First-principles data

## YAgPuS4 (Imma)
r2SCAN+rVV10 results
energy separation to the next valence band of the same spin: 0.14 eV

## Ag3FeV2O8 (C2/c)
r2SCAN+U results
energy separation to the next valence band of the same spin: 0.00 eV

## Mn2Ga2Se5 (P-3m1)
r2SCAN+rVV10 results
energy separation to the next valence band of the same spin: 0.44 eV

## MgFeF5 (C2/c)
r2SCAN+U results
energy separation to the next valence band of the same spin: 0.02 eV

## CaGdAlO4 (calcium gadolinium aluminate) (I4mm)
DFT (r2SCAN) results
energy separation to the next valence band of the same spin: 0.11 eV

## CsCuIBr6 (P1)
r2SCAN+rVV10 results
energy separation to the next valence band of the same spin: 0.02 eV

## Gd5As2O10Br (C2/m)
DFT (r2SCAN) results
energy separation to the next valence band of the same spin: 0.00 eV

## Ra2NiF6 (I4/mmm)
r2SCAN+U results
energy separation to the next valence band of the same spin: 0.00 eV

## Fr3CrF6 (Fm-3m)
r2SCAN+U results
energy separation to the next valence band of the same spin: 0.00 eV
E_VBM − E_VBM(opposite spin): 2.32 eV

## Ra2Cu2NpSe5 (C2/m)
r2SCAN+rVV10 results
energy separation to the next valence band of the same spin: 0.03 eV

## Na2CrMoO4 (P2/m)
r2SCAN+U results
energy separation to the next valence band of the same spin: 0.11 eV

## Ba4Ru3TaO12 (R-3m)
DFT (r2SCAN) results
energy separation to the next valence band of the same spin: 0.10 eV

## nickel orthoborate kotoite
r2SCAN+U results
energy separation to the next valence band of the same spin: 0.02 eV

## Rb2CoCl5 (P2/m)
r2SCAN+U+rVV10 results
energy separation to the next valence band of the same spin: 0.12 eV

## Ba2YCo2F11 (P32)
r2SCAN+U results
energy separation to the next valence band of the same spin: 0.00 eV
E_VBM − E_VBM(opposite spin): 0.15 eV

## AuGeTeO6 (C2/c)
DFT (r2SCAN) results
energy separation to the next valence band of the same spin: 0.08 eV

## C6H6CuN2O4 (C2/c)
r2SCAN+rVV10 results
energy separation to the next valence band of the same spin: 0.00 eV

## Na2V3Br8 (R-3m)
r2SCAN+U+rVV10 results
energy separation to the next valence band of the same spin: 0.00 eV

## Be3Mn4Ge3O12S (P-43n)
r2SCAN+U results
energy separation to the next valence band of the same spin: 0.00 eV

## LiCeP4O12 (lithium cerium tetraphosphate) (C2/c)
r2SCAN+U results
energy separation to the next valence band of the same spin: 0.00 eV

## Ca2MnInO5 (P21)
r2SCAN+U results
energy separation to the next valence band of the same spin: 0.00 eV

## Rb2NiSnF6 (Fm-3m)
r2SCAN+U results
energy separation to the next valence band of the same spin: 0.33 eV

## Li2Mn(AsO4)(CO3) (P21/m)
r2SCAN+U results
energy separation to the next valence band of the same spin: 0.00 eV

## TiNbO4 (P-1)
r2SCAN+U results
energy separation to the next valence band of the same spin: 0.03 eV

## Li2CrVS4 (C2/m)
DFT (r2SCAN) results
energy separation to the next valence band of the same spin: 0.01 eV

## ReH2Br6 (P21/c)
r2SCAN+rVV10 results
energy separation to the next valence band of the same spin: 0.00 eV

## Rb4(O2)2Cl (P2/m)
r2SCAN+rVV10 results
energy separation to the next valence band of the same spin: 0.01 eV

## Na2PuBr5 (Cmcm)
r2SCAN+rVV10 results
energy separation to the next valence band of the same spin: 0.00 eV
E_VBM − E_VBM(opposite spin): 1.39 eV

## ZnMnF5 (P21/c)
r2SCAN+U results
energy separation to the next valence band of the same spin: 0.00 eV

## AgPd(BF4)2 (C2/m)
DFT (r2SCAN) results
energy separation to the next valence band of the same spin: 0.21 eV
E_VBM − E_VBM(opposite spin): 0.64 eV

## CuGeF6 (P-1)
DFT (r2SCAN) results
energy separation to the next valence band of the same spin: 0.81 eV

## ZnVO(AsO4) (Pnma)
DFT (r2SCAN) results
energy separation to the next valence band of the same spin: 0.00 eV